{"formula": "CoCuKSe3", "sg": "P21/m", "xc": "DFT-r2SCAN", "bare intraband plasma frequency ħω_p [eV]": 1.85, "minimum unscreened plasma energy over polarizations [eV]": 0.42, "first (lowest) plasmon energy [eV]": 16.36, "solar absorptance of an opaque sample [%]": 65, "daylight transmittance of a 10 nm film [%]": 39, "spectral width of the hyperbolic regime [eV]": 0.05}